## Ca₃Cu₄Ga₄ in I-43m, no. 217
r²SCAN results
unit cell volume (22 atoms): 417.3 Å³

## Cs₂PdBr₃Cl in Cmc2₁, no. 36
r²SCAN+rVV10 results
unit cell volume: 968.0 Å³
number of formula units Z: 4

## YPd₂Ga in Pnma, no. 62
r²SCAN results
cell volume V (16 atoms): 291.2 Å³

## Ti2Ru3BiAs in Cm
GGA-PBEsol results
volume of the unit cell: 227.0 Å³
number of formula units Z: 2

## Ba(O2)2 in I41/amd
r²SCAN results
unit-cell volume (Z = 4): 802.2 Å³

## HfNbV₂N₄ in P4/mmm, no. 123
PET-OMat-S (machine-learned potential) results
volume of the conventional unit cell (Z = 1): 82.57 Å³

## HfAgGa in P-6m2, no. 187
HSE results
volume of the conventional unit cell (3 atoms): 54.18 Å³

## CdI2 in R-3m
SevenNet-0+D3(BJ) (machine-learned potential) results
cell volume V (hexagonal axes, Z = 3): 320.6 Å³

## HfNi₆Ge₃Si₃ in P-6m2, no. 187
GGA-PBEsol results
volume of the unit cell (Z = 1): 163.6 Å³

## NaCa2MnBr8 in P2/m
r²SCAN+U+rVV10 results
unit-cell volume: 359.2 Å³
number of formula units Z: 1

## K4NaCl5 in I4/m
GGA-PBE results
unit cell volume (20 atoms): 608.0 Å³

## Cs₂SrSn₂Se₄ in C2/m, no. 12
HSE results
volume of the conventional unit cell (18 atoms): 645.8 Å³

## Ga₃SbAs₂ in P3m1, no. 156
MACE-MPA-0 (machine-learned potential) results
unit cell volume: 154.2 Å³
number of formula units Z: 1

## Mg₂GdYNi₈ in R3m, no. 160
PBE+U results
volume of the unit cell (hexagonal axes, 36 atoms): 514.8 Å³

## TiWN₂ in P4/mmm, no. 123
GGA-PBE results
unit cell volume: 39.64 Å³
number of atoms in the cell: 4

## Zr₂CuGe in P4/mmm, no. 123
MACE-MPA-0 (machine-learned potential) results
volume of the conventional unit cell (4 atoms): 71.10 Å³
volume per atom: 17.78 Å³

## Hf₃AlB₄ in P-6m2, no. 187
r²SCAN results
unit cell volume: 99.04 Å³
number of formula units Z: 1

## rock-salt CdTe
r²SCAN+rVV10 results
unit cell volume (Z = 4): 220.8 Å³
volume per atom: 27.60 Å³

## HfNbSi2CGe3 in Cm
MACE-MPA-0 (machine-learned potential) results
unit cell volume (Z = 2): 268.9 Å³

## ZrRuPBr in Pmm2, no. 25
GGA-PBE results
conventional cell volume (Z = 1): 93.15 Å³

## Ga3ZrO6 in Pc
r²SCAN results
volume of the unit cell (Z = 8): 884.8 Å³

## TiS in P6₃/mmc, no. 194
GGA-PBEsol results
unit-cell volume (4 atoms): 57.04 Å³

## CdZnNi₂F₈ in Cmmm, no. 65
r²SCAN+U results
volume of the unit cell: 293.3 Å³
number of atoms in the cell: 24

## MoRuNi₂ in I-4m2, no. 119
HSE results
volume of the conventional unit cell: 98.66 Å³
number of atoms in the cell: 8